Q: What does PBEsol give for tetragonal SnGa4Sb2Te (space group I-42m, tetragonal)?
A: The lowest zone-center optical phonon frequency (negative if imaginary) is 47.80 1/cm.

Task: estimate the HISS result for orthorhombic Pt2CsFr3H4 (space group Amm2, orthorhombic).
Answer: lowest zone-center optical phonon frequency (negative if imaginary) 22.67 1/cm

Q: What does rVV10 give for monoclinic PbS2 (space group P2_1/c, monoclinic)?
A: The lowest zone-center optical phonon frequency (negative if imaginary) is 20.42 1/cm.

Task: estimate the r2SCAN result for tetragonal Ru3Nb2La (space group P4/mmm, tetragonal) (+2.4% biaxial strain in the (100) plane).
Answer: lowest zone-center optical phonon frequency (negative if imaginary) 54.73 1/cm

Task: estimate the r2SCAN+D3(BJ) result for trigonal Al3Ga3TeSe2S3 (space group P31m, trigonal) (+1% biaxial strain in the (0001) plane).
Answer: lowest zone-center optical phonon frequency (negative if imaginary) 68.98 1/cm

Q: What does GAM give for NiAs-type SnAu?
A: The lowest zone-center optical phonon frequency (negative if imaginary) is 49.04 1/cm.

Task: estimate the PBEsol result for T′-phase CuLa2O4 (-2.25% biaxial strain in the (100) plane).
Answer: lowest zone-center optical phonon frequency (negative if imaginary) 124.8 1/cm

Q: What does r2SCAN give for orthorhombic GaSc6N7 (space group Immm, orthorhombic)?
A: The lowest zone-center optical phonon frequency (negative if imaginary) is 39.07 1/cm.

Task: estimate the HSE06 result for triclinic CdZn3Mg2S2Se4 (space group P1, triclinic) (-1.5% biaxial strain in the (100) plane).
Answer: lowest zone-center optical phonon frequency (negative if imaginary) 52.57 1/cm

Task: estimate the CAM-B3LYP result for Sr2CrNbO6 (space group C2/m) (remark: not the ground state).
Answer: lowest zone-center optical phonon frequency (negative if imaginary) 29.01 1/cm

Task: estimate the r2SCAN result for tetragonal Cu2SiO4 (space group I-42d, tetragonal) (-0.8% biaxial strain in the (001) plane).
Answer: lowest zone-center optical phonon frequency (negative if imaginary) 60.17 1/cm

Q: What does r2SCAN+D4 give for orthorhombic In2O3 (space group Pbcn, orthorhombic) (-0.75% uniaxial strain along [010])?
A: The lowest zone-center optical phonon frequency (negative if imaginary) is 95.47 1/cm, the average high-frequency dielectric constant is 4.635 and the long-wavelength refractive index n_∞ averaged over polarisation directions is 2.153.
Experiment gives unstrained In2O3 (Ia-3) an electronic permittivity of 3.95 and a refractive index of 2.1.

Q: What does HSE06 give for trigonal Ir2HfSc2 (space group P-3m1, trigonal) (+2.25% uniaxial strain along [11-20], other dimensions held)?
A: The lowest zone-center optical phonon frequency (negative if imaginary) is 117.9 1/cm.

Task: estimate the PBEsol result for tetragonal Co3Fe2Mn (space group P4/mmm, tetragonal).
Answer: lowest zone-center optical phonon frequency (negative if imaginary) 154.8 1/cm

Task: estimate the r2SCAN result for SrCaAuSb (space group F-43m) (+1.5% uniaxial strain along [100]).
Answer: lowest zone-center optical phonon frequency (negative if imaginary) 38.74 1/cm

Task: estimate the r2SCAN result for tetragonal ZnPt2Mo (space group P4/mmm, tetragonal).
Answer: lowest zone-center optical phonon frequency (negative if imaginary) 90.08 1/cm

Q: What does optB86b-vdW give for rock salt InP (-2.25% uniaxial strain along [111])?
A: The lowest zone-center optical phonon frequency (negative if imaginary) is 163.4 1/cm.

Q: What does PBEsol give for rhombohedral VTa2TiC3 (space group R3m, rhombohedral)?
A: The lowest zone-center optical phonon frequency (negative if imaginary) is 58.62 1/cm.

Q: What does r2SCAN give for trigonal NiIr2 (space group P-3m1, trigonal) (+1% uniaxial strain along [11-20])?
A: The lowest zone-center optical phonon frequency (negative if imaginary) is 94.06 1/cm.

Task: estimate the r2SCAN result for monoclinic CaSbO2Cl (space group P2_1/m, monoclinic) (-1% biaxial strain in the (001) plane).
Answer: lowest zone-center optical phonon frequency (negative if imaginary) 89.14 1/cm, average high-frequency dielectric constant 3.679 and long-wavelength refractive index n_∞ averaged over polarisation directions 1.918

Task: estimate the HISS result for hexagonal IrAuO2 (space group P6_3/mmc, hexagonal).
Answer: lowest zone-center optical phonon frequency (negative if imaginary) 38.84 1/cm

Q: What does PBEsol give for Cs3RbSe2 (space group P-4m2) (on the lattice of Cs3RbTe2)?
A: The lowest zone-center optical phonon frequency (negative if imaginary) is 20.03 1/cm, the average high-frequency dielectric constant is 3.437 and the long-wavelength refractive index n_∞ averaged over polarisation directions is 1.854.

Task: estimate the PBEsol result for scheelite-type MoSrO4 (space group I4_1/a, tetragonal) (+0.75% biaxial strain in the (001) plane).
Answer: lowest zone-center optical phonon frequency (negative if imaginary) 93.22 1/cm, average high-frequency dielectric constant 3.727, long-wavelength refractive index n_∞ averaged over polarisation directions 1.931 and n_e − n_o 0.005
Experiment gives unstrained MoSrO4 (I41/a) a refractive index of 1.91 (at 589 nm).

Q: What does HSE06 give for rhombohedral LiK2Sb (space group R3m, rhombohedral)?
A: The lowest zone-center optical phonon frequency (negative if imaginary) is 87.27 1/cm.

Task: estimate the HSE06 result for tetragonal Ru2GeZn (space group P4/mmm, tetragonal).
Answer: lowest zone-center optical phonon frequency (negative if imaginary) 100.4 1/cm

Task: estimate the PBEsol result for CsInO2 (space group R3m).
Answer: lowest zone-center optical phonon frequency (negative if imaginary) 58.49 1/cm, average high-frequency dielectric constant 4.659, κ_lat ⊥ c at 300 K 7.380 W/(m K), long-wavelength refractive index n_∞ averaged over polarisation directions 2.159 and n_e − n_o -0.053

Q: What does r2SCAN give for cubic Pd2HfMg (space group Fm-3m, cubic) (+1% biaxial strain in the (111) plane)?
A: The lowest zone-center optical phonon frequency (negative if imaginary) is 94.31 1/cm.

Q: What does r2SCAN give for trigonal Mg3BeSeTe3 (space group P3m1, trigonal)?
A: The lowest zone-center optical phonon frequency (negative if imaginary) is 33.51 1/cm.

Task: estimate the PBEsol result for tetragonal Rb2HCl (space group P4/mmm, tetragonal).
Answer: lowest zone-center optical phonon frequency (negative if imaginary) 37.37 1/cm, average high-frequency dielectric constant 2.611, long-wavelength refractive index n_∞ averaged over polarisation directions 1.616 and n_e − n_o -0.004

Q: What does PBEsol give for trigonal Ag2Au2CaBa (space group P-3m1, trigonal) (at 8 GPa)?
A: The lowest zone-center optical phonon frequency (negative if imaginary) is 52.39 1/cm.

Q: What does PBEsol give for orthorhombic Ga2NSb (space group Pmc2_1, orthorhombic)?
A: The lowest zone-center optical phonon frequency (negative if imaginary) is 36.92 1/cm.

Task: estimate the PBEsol result for NaLaTe2 (space group R3m).
Answer: lowest zone-center optical phonon frequency (negative if imaginary) 82.58 1/cm, isotropic average of the lattice thermal conductivity tensor at 300 K 1.625 W/(m K), κ_lat ⊥ c at 300 K 2.028 W/(m K), c-axis phonon thermal conductivity κ_ph at T = 300 K 0.819 W/(m K) and average lattice thermal conductivity of the isotopically pure crystal at 300 K 1.634 W/(m K)